Computed values

r2SCAN meta-GGA run on rhombohedral Na3Y3PdO8 in No. 166 finished: m* of holes parallel to the (001) plane = 2.3 m₀, c-axis hole mass mh,c = 12 m₀
r2SCAN meta-GGA run on orthorhombic Zr3GeAs2 in No. 71 finished: Zr 4d PDOS at EF (states/eV/Zr atom) = 0.73, Ge 4s PDOS at EF (states/eV/Ge atom) = 0.009, Ge 4p PDOS at EF (states/eV/Ge atom) = 0.15, As 4s PDOS at EF (states/eV/As atom) = 0.009, As 4p PDOS at EF (states/eV/As atom) = 0.13
r2SCAN meta-GGA run on tetragonal BaTi5GaN2 in No. 107 finished: ΔEf = -0.8 eV per atom
HSE12s run on monoclinic Fe5Sn in No. 12, (100) surface plane, 14.3 Å film finished: N(E) within ~0.2 eV of EF = 0.252 states/eV per atom, spin polarization around the Fermi energy = 1.87 %, maximum site-projected spin moment = 3.323 μB
r2SCAN meta-GGA run on tetragonal Sc2ZnGeN4 in No. 82, +2.4% biaxial strain in the (110) plane, other dimensions held finished: lowest optical phonon frequency at Γ (imaginary shown as negative) = 166.8 1/cm, mean electronic dielectric constant ε∞ = 6.135, direction-averaged n(0) = 2.477
r2SCAN meta-GGA run on TlSc5S8 in C2/m finished: ΔE_hull = 15 meV atom⁻¹, cohesive energy per atom = 5.29 eV per atom, mass density = 3.61 g/cm3, formation energy per atom including spin-orbit coupling = -2.001 eV per atom
r2SCAN meta-GGA run on monoclinic YCu2O4 in No. 15 finished: constant-volume specific heat (Cv, 298 K) = 0.482 J g⁻¹ K⁻¹
r2SCAN meta-GGA run on Lu2Mo4Ga3C3 in Cmcm finished: magnetic moment = 0.0 μ_B/atom
r2SCAN meta-GGA run on trigonal Na3Ca(BO3)2 in No. 164 finished: mean O spin moment together with the spin it induces in its surroundings = 0.17 μB
r2SCAN meta-GGA run on tetragonal Ti3IrPd2 in No. 123 finished: NN Ti–Ir separation = 2.69 angstrom, NN Ti–Pd separation = 2.78 angstrom
r2SCAN meta-GGA run on orthorhombic Cs3LiP2O7 in No. 20 finished: ΔE_hull = 0.0 meV atom⁻¹, cohesive energy per atom = 4.79 eV per atom, mass density = 4.12 g/cm3
r2SCAN+U run on monoclinic KNi3(PO4)(P2O7) in No. 14 (remark: the magnetic order is undecided) finished: largest local moment = 1.75 μB, magnetisation μ0M = 0.00 T, ferromagnetic stabilization energy relative to the lowest competing magnetic order = -1 meV per magnetic atom
r2SCAN meta-GGA run on Hf36O in P3m1, no spin finished: average volume per atom = 22 Å³ per atom
r2SCAN+rVV10 run on body-centered tetragonal In(101)/orthorhombic TaVO5(100) interface finished: smallest cross-interface atomic separation = 2.23 angstrom, interfacial dipole = -1.95 eV
r2SCAN meta-GGA run on Ba2AlH7 in C2/c, at 300 K finished: grain-interior phonon thermal conductivity parallel to a at 100 nm grain size = 2.9 W/(m K), grain-interior phonon thermal conductivity parallel to b at 100 nm grain size = 2.1 W/(m K), lattice thermal conductivity κL of an individual 100 nm crystallite along the c axis = 2.6 W/(m K)
r2SCAN meta-GGA run on tetragonal AgCu2TaSe4 in No. 111 finished: mass density = 6.14 g/cm3, formation energy ΔEcp relative to the most competing phases = 110 meV atom⁻¹, cohesive energy per atom = 4.05 eV per atom
r2SCAN meta-GGA run on orthorhombic BiTaO4 in No. 36 (remark: without LO-TO splitting) finished: highest phonon wavenumber at q = 0 (without LO–TO splitting) = 913 1/cm
r2SCAN+rVV10 run on GaAlSeS in P3m1 finished: average volume per atom = 23 Å³ per atom
HSE06 hybrid DFT run on Rb2RaTa2O7 in I4/mmm finished: theoretical band gap = 3.5 eV
DFT-LDA run on orthorhombic Fe2NiTe2 in No. 72 finished: magnetic moment = 1.1 μ_B/atom
HSE06 hybrid DFT run on hexagonal La2O3 in P-3m1, Sr on La's site next to Sr on La's site (remark: the host may rearrange around Sr_La–Sr_La(0)) finished: magnetic moment (q = 0) = 0 μB
r2SCAN+rVV10 run on monoclinic Rb2Sc2NpS6 in No. 12 finished: electron effective mass for density of states calculations = 5.4 m₀, NC (300 K) = 3.2e+20 cm⁻³, CB1–CB2 separation within the CBM spin channel = 0.01 eV, mh* = 7.3 m₀, valence-band density-of-states effective mass = 7.6 m₀, effective density of states for holes at T = 300 K = 5.2e+20 cm⁻³
r2SCAN meta-GGA run on FeSeS in P21/c finished: C46 = -18.3 GPa
r2SCAN meta-GGA run on tetragonal Ba2MgRh4Sn3 in No. 115 finished: bulk elastic modulus = 86 GPa